At the r2SCAN with HSE06 band edges level, N on O's site in In2TeO6 (P321) (site 6g at 0.09 0.21 0.22, in the growth that favours it most) shows a formation energy (charge +2, Fermi level at VBM) of 1.51 eV, a formation energy (charge 0, Fermi level at VBM) of 3.93 eV and a formation energy (charge -1, Fermi level at VBM) of 6.46 eV.
At the r2SCAN with HSE06 band edges level, Ag vacancy in La3AgSiS7 (P63) (in the growth that favours it most) shows a formation energy (charge +3, Fermi level at VBM) of -0.19 eV, a formation energy (charge +2, Fermi level at VBM) of -0.23 eV, a formation energy (charge +1, Fermi level at VBM) of -0.06 eV, a formation energy (charge 0, Fermi level at VBM) of 0.51 eV and a formation energy (charge -1, Fermi level at VBM) of 1.37 eV.
At the r2SCAN with HSE06 band edges level, As replacing S in NdPS (Pnma, #62) (site 4c at 0.48 0.25 0.69, in the growth that favours it most) shows a formation energy (charge +1, Fermi level at VBM) of 1.11 eV, a formation energy (charge 0, Fermi level at VBM) of 1.27 eV and a formation energy (charge -1, Fermi level at VBM) of 1.81 eV.
According to r2SCAN with HSE06 band edges, a Se interstitial in KCuZrSe3 (potassium copper zirconium selenide) (Cmcm, #63) (in the growth that favours it most) has a formation energy (charge 0, Fermi level at VBM) of 1.54 eV.
According to r2SCAN+rVV10 with HSE06 band edges, Cl replacing S in antimony thiophosphate (P-1, #2) (site 2i at 0.24 0.63 0.66, in the growth that favours it most) has a formation energy (charge +1, Fermi level at VBM) of -0.56 eV, a formation energy (charge 0, Fermi level at VBM) of 1.20 eV and a formation energy (charge -1, Fermi level at VBM) of 2.31 eV.
At the r2SCAN with HSE06 band edges level, Cl on O's site in BaSr2GaO4F (I4/mcm) (in the growth that favours it most) shows a formation energy (charge -1, Fermi level at VBM) of 8.74 eV.
At the r2SCAN with HSE06 band edges level, interstitial H in FeAsS (P21/c) (in the growth that favours it most) shows a formation energy (charge +1, Fermi level at VBM) of 0.84 eV and a formation energy (charge 0, Fermi level at VBM) of 1.95 eV.
At the r2SCAN with HSE06 band edges level, the H interstitial in akimotoite (magnesium metasilicate) (R-3, #148) (in the growth that favours it most) shows a formation energy (charge +1, Fermi level at VBM) of -1.88 eV, a formation energy (charge 0, Fermi level at VBM) of 4.36 eV and a formation energy (charge -1, Fermi level at VBM) of 9.89 eV.
At the r2SCAN+rVV10 with HSE06 band edges level, a vacant O site in O21S6Sb2 (P-1, #2) (site 2i at 0.38 0.09 0.09, in the growth that favours it most) (remark: further charges may be stable) shows a formation energy (charge +1, Fermi level at VBM) of -0.26 eV and a formation energy (charge 0, Fermi level at VBM) of 0.84 eV.
At the r2SCAN with HSE06 band edges level, F replacing O in silver zinc phosphate (P21, #4) (site 2a at 0.33 0.47 0.16, in equilibrium with the phases into which the crystal would decompose) shows a formation energy (charge +1, Fermi level at VBM) of -0.51 eV and a formation energy (charge -1, Fermi level at VBM) of 5.79 eV.
According to r2SCAN with HSE06 band edges, Se vacancy in Cu2CdGeSe4 (Pmn21) (site 4b at 0.23 0.85 0.86, in the growth that favours it most) (remark: further charges may be stable) has a formation energy (charge 0, Fermi level at VBM) of 1.61 eV.
At the r2SCAN with HSE06 band edges level, F replacing O in La3NOS2 (C2/m, #12) (in the growth that favours it most) (remark: further charges may be stable) shows a formation energy (charge +1, Fermi level at VBM) of -2.52 eV.
At the r2SCAN with HSE06 band edges level, In vacancy in corundum-type In2O3 (R-3c) (in the growth that favours it most) (remark: further charges may be stable) shows a formation energy (charge +3, Fermi level at VBM) of 2.70 eV, a formation energy (charge +2, Fermi level at VBM) of 3.20 eV, a formation energy (charge +1, Fermi level at VBM) of 4.42 eV, a formation energy (charge 0, Fermi level at VBM) of 6.38 eV, a formation energy (charge -1, Fermi level at VBM) of 8.00 eV and a formation energy (charge -3, Fermi level at VBM) of 11.73 eV.
At the r2SCAN with HSE06 band edges level, P replacing Si in silicon dicarbodiimide (Pn-3m, #224) (in equilibrium with the phases into which the crystal would decompose) (remark: The perfect crystal gains by a distortion that a defect or a carrier set off in another calculation, so it is probably unstable at 0 K, and these numbers are for the undistorted form) shows a formation energy (charge +1, Fermi level at VBM) of -1.35 eV, a formation energy (charge 0, Fermi level at VBM) of 2.44 eV and a formation energy (charge -1, Fermi level at VBM) of 5.55 eV.
At the r2SCAN+rVV10 with HSE06 band edges level, B replacing Ge in Ba2GaGeN (P21/m, #11) (in the growth that favours it most) shows a formation energy (charge +1, Fermi level at VBM) of 4.43 eV, a formation energy (charge 0, Fermi level at VBM) of 4.05 eV and a formation energy (charge -1, Fermi level at VBM) of 4.41 eV.
According to r2SCAN with HSE06 band edges, a Ta interstitial in B-tantalum pentoxide (in the growth that favours it most) (remark: further charges may be stable) has a formation energy (charge -1, Fermi level at VBM) of 6.38 eV.
At the r2SCAN with HSE06 band edges level, a vacant P site in luzonite-type In0.25Ga0.75P (in the growth that favours it most) shows a formation energy (charge +3, Fermi level at VBM) of 1.51 eV, a formation energy (charge +2, Fermi level at VBM) of 1.66 eV, a formation energy (charge +1, Fermi level at VBM) of 1.58 eV, a formation energy (charge 0, Fermi level at VBM) of 2.58 eV, a formation energy (charge -1, Fermi level at VBM) of 3.80 eV and a formation energy (charge -2, Fermi level at VBM) of 5.38 eV.
At the r2SCAN with HSE06 band edges level, a vacant Ba site in Ba4Ti3O10 (barium titanium oxide) (Fmm2, #42) (site 8c at 0 0.2 0.0, in the growth that favours it most) (remark: further charges may be stable) shows a formation energy (charge +2, Fermi level at VBM) of 2.40 eV, a formation energy (charge 0, Fermi level at VBM) of 3.69 eV and a formation energy (charge -2, Fermi level at VBM) of 5.02 eV.
According to r2SCAN+rVV10 with HSE06 band edges, a Te interstitial in ordered CdTe0.25Se0.75 (R3m, #160) (in the growth that favours it most) has a formation energy (charge +2, Fermi level at VBM) of 1.93 eV, a formation energy (charge +1, Fermi level at VBM) of 2.24 eV and a formation energy (charge 0, Fermi level at VBM) of 1.93 eV.
According to r2SCAN+rVV10 with HSE06 band edges, interstitial H in Zn4Te3Se (P-43m) (in the growth that favours it most) has a formation energy (charge +1, Fermi level at VBM) of 1.08 eV and a formation energy (charge -1, Fermi level at VBM) of 3.40 eV.
At the r2SCAN+rVV10 with HSE06 band edges level, Eu replacing Cd in ordered CdTe0.5Se0.5 (P-4m2, #115) (in the growth that favours it most) shows a formation energy (charge +1, Fermi level at VBM) of 1.07 eV and a formation energy (charge 0, Fermi level at VBM) of 1.28 eV.
At the r2SCAN with HSE06 band edges level, N on the O site in Ba3N2OZn (P4/mmm, #123) (in the growth that favours it most) shows a formation energy (charge 0, Fermi level at VBM) of 1.17 eV.
According to r2SCAN with HSE06 band edges, the H interstitial in ordered Hf0.75Zr0.25O2 (P1, #1) (in the growth that favours it most) has a formation energy (charge +1, Fermi level at VBM) of -1.78 eV and a formation energy (charge -1, Fermi level at VBM) of 5.94 eV.
According to r2SCAN with HSE06 band edges, Zn replacing Sc in spinel magnesium scandium selenide (in the growth that favours it most) (remark: further charges may be stable) has a formation energy (charge 0, Fermi level at VBM) of 1.64 eV and a formation energy (charge -1, Fermi level at VBM) of 2.03 eV.